Calculated properties

When K2InAs2 (C2/m) is calculated with r2SCAN+rVV10, the electrons per atom (filled shells, K 3p) is 6.0, the band centre from the Fermi level (filled shells, K 3p) is -15.11 eV, the electrons per atom (filled shells, In 5s) is 1.1, the band centre from the Fermi level (filled shells, In 5s) is -6.27 eV, the electrons per atom (filled shells, In 5p) is 1.8 and the electrons per atom (filled shells, As 4s) is 1.7. When Ca2GaSbO6 (No. 14) is calculated with DFT-r2SCAN, the electrons per atom (filled shells, Sb 5p) is 1.1, the band centre from the valence band top (filled shells, Sb 5p) is -4.27 eV, the electrons per atom (filled shells, O 2p) is 5.1 and the band centre from the valence band top (filled shells, O 2p) is -1.75 eV. When CoSeO4·5H2O (No. 2) is calculated with r2SCAN+U+rVV10, the electrons per atom (filled shells, Co 3d) is 7.2, the band centre from the valence band top (filled shells, Co 3d) is -2.06 eV, the electrons per atom (filled shells, H 1s) is 0.4, the band centre from the valence band top (filled shells, H 1s) is -7.58 eV, the electrons per atom (filled shells, Se 4p) is 1.4 and the band centre from the valence band top (filled shells, Se 4p) is -6.27 eV. We ran DFT-r2SCAN on Hf3Pd12Au (No. 123) and found that its electrons per atom (filled shells, Hf 5d) is 2.7, its band centre from the Fermi level (filled shells, Hf 5d) is -3.27 eV, its electrons per atom (filled shells, Pd 4d) is 9.3, its band centre from the Fermi level (filled shells, Pd 4d) is -2.98 eV, its electrons per atom (filled shells, Au 5d) is 9.7 and its band centre from the Fermi level (filled shells, Au 5d) is -3.86 eV. We ran DFT-r2SCAN on Rb2KPaF8 (No. 119) and found that its electrons per atom (filled shells, Pa 5f) is 1.3, its band centre from the valence band top (filled shells, Pa 5f) is -1.34 eV, its electrons per atom (filled shells, F 2p) is 5.5 and its band centre from the valence band top (filled shells, F 2p) is -1.13 eV. When Ca8AuAs5 (I-4) is calculated with r2SCAN+rVV10, the electrons per atom (filled shells, Au 5d) is 9.9, the band centre from the valence band top (filled shells, Au 5d) is -4.22 eV, the electrons per atom (filled shells, As 4s) is 1.8, the band centre from the valence band top (filled shells, As 4s) is -9.40 eV, the electrons per atom (filled shells, As 4p) is 4.9 and the band centre from the valence band top (filled shells, As 4p) is -1.27 eV. We ran DFT-r2SCAN on Y4AuTeS2 (No. 10) and found that its electrons per atom (filled shells, Te 5p) is 4.5, its band centre from the Fermi level (filled shells, Te 5p) is -4.17 eV, its electrons per atom (filled shells, S 3p) is 4.7 and its band centre from the Fermi level (filled shells, S 3p) is -5.26 eV. We ran r2SCAN+rVV10 on C28H26N4S4 (No. 2) and found that its electrons per atom (filled shells, S 3p) is 3.7 and its band centre from the valence band top (filled shells, S 3p) is -4.12 eV. We ran r2SCAN+rVV10 on InIr4Te8 (No. 216) and found that its electrons per atom (filled shells, In 5s) is 1.2, its band centre from the Fermi level (filled shells, In 5s) is -6.20 eV, its electrons per atom (filled shells, In 5p) is 1.8, its electrons per atom (filled shells, Ir 5d) is 8.1, its band centre from the Fermi level (filled shells, Ir 5d) is -2.68 eV and its electrons per atom (filled shells, Te 5s) is 1.8. We ran DFT-r2SCAN on lanthanum gallate (LaGaO3) (No. 140) and found that its electrons per atom (filled shells, Ga 4p) is 0.7, its band centre from the valence band top (filled shells, Ga 4p) is -3.58 eV, its electrons per atom (filled shells, O 2p) is 4.9 and its band centre from the valence band top (filled shells, O 2p) is -1.87 eV. When BiAm3O3 (C2/m) is calculated with DFT-r2SCAN, the electrons per atom (filled shells, Bi 6s) is 1.5, the band centre from the Fermi level (filled shells, Bi 6s) is -10.50 eV, the electrons per atom (filled shells, Bi 6p) is 3.4, the band centre from the Fermi level (filled shells, Bi 6p) is -1.83 eV, the electrons per atom (filled shells, Am 6d) is 1.4 and the band centre from the Fermi level (filled shells, Am 6d) is -3.97 eV. We ran DFT-r2SCAN on V3Co5 (Cmmm) and found that its electrons per atom (filled shells, V 3d) is 4.0, its band centre from the Fermi level (filled shells, V 3d) is -2.50 eV, its electrons per atom (filled shells, Co 3d) is 7.8 and its band centre from the Fermi level (filled shells, Co 3d) is -2.63 eV. When Tm5Pt3 (P63/mcm) is calculated with DFT-r2SCAN, the electrons per atom (filled shells, Tm 5d) is 2.1, the band centre from the Fermi level (filled shells, Tm 5d) is -2.52 eV, the electrons per atom (filled shells, Pt 5d) is 9.0 and the band centre from the Fermi level (filled shells, Pt 5d) is -3.87 eV. When SrTa2N4 (No. 63) is calculated with DFT-r2SCAN, the electrons per atom (filled shells, Ta 5d) is 2.6, the band centre from the valence band top (filled shells, Ta 5d) is -3.84 eV, the electrons per atom (filled shells, N 2p) is 4.2 and the band centre from the valence band top (filled shells, N 2p) is -2.87 eV. When PtInGa2 (No. 63) is calculated with DFT-r2SCAN, the electrons per atom (filled shells, Pt 5d) is 8.9, the band centre from the Fermi level (filled shells, Pt 5d) is -4.17 eV, the electrons per atom (filled shells, In 5s) is 1.1, the band centre from the Fermi level (filled shells, In 5s) is -5.44 eV, the electrons per atom (filled shells, In 5p) is 1.7 and the band centre from the Fermi level (filled shells, In 5p) is -4.70 eV. We ran DFT-r2SCAN on NbPd9In2 (P4/mmm) and found that its electrons per atom (filled shells, In 5p) is 1.9 and its band centre from the Fermi level (filled shells, In 5p) is -3.66 eV. When Zr3PdPt2Zn2Al (No. 38) is calculated with DFT-r2SCAN, the electrons per atom (filled shells, Zn 3d) is 9.9, the band centre from the Fermi level (filled shells, Zn 3d) is -7.27 eV, the electrons per atom (filled shells, Al 3p) is 2.5 and the band centre from the Fermi level (filled shells, Al 3p) is -3.06 eV. We ran r2SCAN+rVV10 on C8H15ClN2O (No. 2) and found that its electrons per atom (filled shells, C 2p) is 2.8, its band centre from the valence band top (filled shells, C 2p) is -5.40 eV, its electrons per atom (filled shells, H 1s) is 0.7, its band centre from the valence band top (filled shells, H 1s) is -5.39 eV, its electrons per atom (filled shells, O 2p) is 4.3 and its band centre from the valence band top (filled shells, O 2p) is -3.56 eV. We ran DFT-r2SCAN on LaY2In2 (P4/mbm) and found that its electrons per atom (filled shells, In 5s) is 1.2, its band centre from the Fermi level (filled shells, In 5s) is -5.54 eV, its electrons per atom (filled shells, In 5p) is 2.3 and its band centre from the Fermi level (filled shells, In 5p) is -1.68 eV. When C5H11Cl3GaN (P-1) is calculated with r2SCAN+rVV10, the electrons per atom (filled shells, N 2p) is 3.7, the band centre from the valence band top (filled shells, N 2p) is -4.78 eV, the electrons per atom (filled shells, H 1s) is 0.7, the band centre from the valence band top (filled shells, H 1s) is -3.68 eV, the electrons per atom (filled shells, Ga 4s) is 0.8 and the band centre from the valence band top (filled shells, Ga 4s) is -7.14 eV. When Ca2Ir4ZnGa3 (No. 115) is calculated with DFT-r2SCAN, the electrons per atom (filled shells, Ir 5d) is 8.3, the band centre from the Fermi level (filled shells, Ir 5d) is -2.18 eV, the electrons per atom (filled shells, Zn 3d) is 10, the band centre from the Fermi level (filled shells, Zn 3d) is -6.97 eV, the electrons per atom (filled shells, Ga 4s) is 1.3 and the band centre from the Fermi level (filled shells, Ga 4s) is -6.93 eV. When Ti2Ni4GaAl (No. 164) is calculated with DFT-r2SCAN, the electrons per atom (filled shells, Ti 3d) is 2.8, the band centre from the Fermi level (filled shells, Ti 3d) is -1.98 eV, the electrons per atom (filled shells, Ni 3d) is 8.8, the band centre from the Fermi level (filled shells, Ni 3d) is -2.19 eV, the electrons per atom (filled shells, Ga 4s) is 1.3 and the band centre from the Fermi level (filled shells, Ga 4s) is -7.24 eV. We ran DFT-r2SCAN on GaSn2 (No. 166) and found that its electrons per atom (filled shells, Ga 4s) is 1.3, its band centre from the Fermi level (filled shells, Ga 4s) is -5.63 eV, its electrons per atom (filled shells, Ga 4p) is 1.9, its band centre from the Fermi level (filled shells, Ga 4p) is -3.79 eV, its electrons per atom (filled shells, Sn 5s) is 1.5 and its band centre from the Fermi level (filled shells, Sn 5s) is -6.82 eV. When SbP4O12 (No. 15) is calculated with DFT-r2SCAN, the electrons per atom (filled shells, Sb 5s) is 1.4, the band centre from the valence band top (filled shells, Sb 5s) is -7.12 eV, the electrons per atom (filled shells, Sb 5p) is 1.2, the band centre from the valence band top (filled shells, Sb 5p) is -6.89 eV, the electrons per atom (filled shells, P 3p) is 1.0 and the band centre from the valence band top (filled shells, P 3p) is -6.84 eV.